Computed values

r2SCAN+rVV10 gives a Nb5N6(0001)/Co2AlSi2(0001) stack a work of separation per unit area of 2.31 J/m2, a minimum interfacial distance of 2.54 angstrom and a contact potential of -1.57 eV.